Simulation summary

crystal; symmetry; theory; magnetic moment [μB/formula unit]
CdZnSn2As4; I-4; r2SCAN+rVV10; 0.00